DFT results

| Compound | Space group | Method | Result |
|---|---|---|---|
| triclinic C32H34N2O2Te2 | P-1 | r2SCAN+D3(BJ) | volume of the unit cell 665.7 Å³; number of formula units Z 1; volume per atom 9.245 Å³ |
| tetragonal RhPd2In4 | I4/mmm | r2SCAN | unit cell volume 267.1 Å³; number of atoms in the cell 14 |
| rhombohedral Cr2Se3 | - | SevenNet-l3i5 (machine-learned potential) | unit cell volume (hexagonal axes) 616.8 Å³; number of atoms in the cell 30; volume per atom 20.56 Å³ |
| PbCe2N2 | I4/mmm | r2SCAN | cell volume (Z = 2) 223.0 Å³; volume per atom 22.30 Å³ |
| Cu3Se2Te | P3m1 | PET-OMat-S (machine-learned potential) | conventional cell volume (Z = 2) 256.4 Å³ |
| monoclinic AgHgInSe3 | Cm | r2SCAN | cell volume V 343.4 Å³; number of atoms in the cell 12 |
| hexagonal SrZr6O2F22 | P6_3mc | r2SCAN | volume of the conventional unit cell 734.1 Å³; number of formula units Z 2 |
| orthorhombic Ag2Te | P2_12_12_1 | PBEsol | volume of the unit cell 264.4 Å³; number of formula units Z 4 |
| orthorhombic CaCdZn2O4 | Amm2 | PBE | unit-cell volume 247.5 Å³; number of atoms in the cell 16 |
| cubic PtBe5 | F-43m | r2SCAN | conventional cell volume 211.7 Å³; number of atoms in the cell 24 |
| tetragonal Nb2PtPd | I4/mmm | N12 | unit cell volume 127.4 Å³; number of formula units Z 2; volume per atom 15.93 Å³ |
| Ti2TaAl5 | P4/mmm | PET-OMAD-S (machine-learned potential) | volume of the unit cell (Z = 1) 125.8 Å³ |
| rhombohedral Li4BaTe3 | R-3m | PBE | volume of the unit cell (hexagonal axes) 680.9 Å³; number of atoms in the cell 24 |
| tetragonal In2BAl2N5 | I-4m2 | PET-OMAD-S (machine-learned potential) | unit cell volume (20 atoms) 224.8 Å³; volume per atom 11.24 Å³ |
| L10 NiPt | - | r2SCAN | unit-cell volume 26.24 Å³; number of atoms in the cell 2 |
| tetragonal VPd12Sb3 | P4/mmm | r2SCAN | unit cell volume 254.2 Å³; number of atoms in the cell 16; volume per atom 15.89 Å³ |
| hexagonal PdBi | P6_3/mmc | r2SCAN+rVV10 | unit-cell volume 89.12 Å³; number of formula units Z 2 |
| monoclinic Sb3Te5 | P2/c | r2SCAN+rVV10 | unit cell volume (Z = 8) 2126 Å³ |
| Tl2SnTe5 | I4/mcm | r2SCAN+rVV10 | unit cell volume 1068 Å³; number of atoms in the cell 32 |
| AlBN2 | P3m1 | SCAN | unit cell volume (Z = 1) 32.81 Å³ |
| orthorhombic TaWV2S8 | Pmm2 | HSE06+D3(BJ) | unit-cell volume (12 atoms) 204.2 Å³; volume per atom 17.02 Å³ |
| tetragonal MnPt5Sb | P4/mmm | r2SCAN | volume of the unit cell (7 atoms) 118.0 Å³ |
| tetragonal Cu2NiPbS4 | I-4 | revTPSS | cell volume 314.4 Å³; number of atoms in the cell 16; volume per atom 19.65 Å³ |
| orthorhombic Ti2NiP2 | Pmc2_1 | PBEsol | unit cell volume (Z = 2) 137.0 Å³ |